First-principles data

According to r2SCAN, SrPd$_{2}$Ga$_{2}$ (space group P4/nmm) (remark: metallic, and in good metals electrons carry most of the heat) has a ratio of bulk modulus to shear modulus of 4.22, a speed of longitudinal sound waves of 3.96 km s⁻¹, a transverse sound velocity of 1.68 km s⁻¹, an average sound velocity of 1.90 km s⁻¹, a θ$_{D}$ of 209 K and a κ$_{min}$ of 0.55 W/(m K). According to r2SCAN, the V$_{5}$SiC$_{2}$(110) surface (space group Immm) has a WF of 4.00 eV. At the r2SCAN with HSE06 band edges level, a vacant Te site in Ag$_{2}$TeS$_{3}$ (space group Cc) (remark: further charges may be stable) shows a N$_{unpaired}$ (q = +2) of 0.00, a N$_{unpaired}$ (q = +1) of 1, a N$_{unpaired}$ (q = 0) of 0.00, a N$_{unpaired}$ (q = -2) of 0.00, a N$_{unpaired}$ (q = -3) of 1 and a N$_{unpaired}$ (q = -4) of 0.00. According to r2SCAN, La$_{2}$Pd$_{4}$In$_{5}$ (space group Fmmm) has a volume-specific absorption cross-section σ$_{abs}$/V of a small sphere in H₂O (400–700 nm) of 20 μm²/μm³ and a volume-specific absorption cross-section σ$_{abs}$/V of a small sphere in H₂O (700–1350 nm) of 6.2 μm²/μm³.